Computed values

| Compound | Symmetry | Method | Result |
|---|---|---|---|
| FeP₄Ru | P2/m, monoclinic | PBEsol | unit-cell volume (Z = 1) 79.92 Å³ |
| Ba2CaPbTe4 | P2/m | PET-OMat-S (machine-learned potential) | unit-cell volume 313.6 Å³; number of atoms in the cell 8 |
| C₅Hf₂NbTi₂ | Imm2, orthorhombic | PET-OMat-S (machine-learned potential) | unit-cell volume 228.0 Å³; number of formula units Z 2 |
| chalcopyrite AgGaSe₂ | - | r2SCAN | unit-cell volume 398.0 Å³; number of formula units Z 4 |
| ScSe₂Tl | I4/mcm, tetragonal | PET-OMAD-S (machine-learned potential) | unit-cell volume 426.8 Å³; number of formula units Z 4; volume per atom 26.67 Å³ |
| OTi₃ | R3̄c, rhombohedral | PET-MAD-S 1.6 (machine-learned potential) | unit-cell volume (hexagonal axes, 24 atoms) 326.0 Å³ |
| SnHfSi2O8 | P-1 | PBEsol | unit-cell volume (Z = 1) 119.7 Å³; volume per atom 9.977 Å³ |
| Ga₂In₃PSb₄ | Imm2, orthorhombic | r2SCAN | unit-cell volume (20 atoms) 612.3 Å³; volume per atom 30.62 Å³ |
| L10 FeNi | P4/mmm, tetragonal | PBE | unit-cell volume (2 atoms) 22.94 Å³ |
| Ag₂Cs₄Te₃ | I4̄, tetragonal | r2SCAN | unit-cell volume (36 atoms) 1626 Å³; volume per atom 45.17 Å³ |
| Ge₄HfMoNi₂ | P4mm, tetragonal | PBEsol | unit-cell volume 117.4 Å³; number of atoms in the cell 8; volume per atom 14.68 Å³ |
| MnF4 | P-421m | r2SCAN+U | unit-cell volume 117.7 Å³; number of formula units Z 2 |
| BaO₄Ti₂ | Pmma, orthorhombic | r2SCAN+U | unit-cell volume 205.0 Å³; number of formula units Z 2 |
| GeO₄Si | C222₁, orthorhombic | PBE | unit-cell volume 367.3 Å³; number of atoms in the cell 24; volume per atom 15.30 Å³ |
| SrBiAs | P21/m | r2SCAN | unit-cell volume 184.5 Å³; number of atoms in the cell 6 |
| O₇Sc₂Ti₂ | C2/m, monoclinic | r2SCAN | unit-cell volume 289.9 Å³; number of formula units Z 2 |
| C₂KPtRb | P3m1, trigonal | r2SCAN | unit-cell volume (Z = 1) 125.7 Å³; volume per atom 25.14 Å³ |
| CuMg₄Pd₃ | Cmmm, orthorhombic | PBEsol | unit-cell volume (32 atoms) 494.5 Å³; volume per atom 15.45 Å³ |
| CdIn2S4 | Aem2 | PBEsol | unit-cell volume (28 atoms) 701.6 Å³ |
| RbK3Na2As2 | P3m1 | PBEsol | unit-cell volume 261.1 Å³; number of atoms in the cell 8; volume per atom 32.64 Å³ |
| IrLiSe₂ | P3̄m1, trigonal | r2SCAN | unit-cell volume (4 atoms) 72.43 Å³ |
| In₁₂Mg₃Sn | P4/mmm, tetragonal | r2SCAN | unit-cell volume 398.6 Å³; number of formula units Z 1 |
| Sr3Pd16O32 | P-1 | r2SCAN | unit-cell volume 611.5 Å³; number of formula units Z 1 |
| Se | C2/m | BEEF-vdW | unit-cell volume 579.9 Å³; number of atoms in the cell 16 |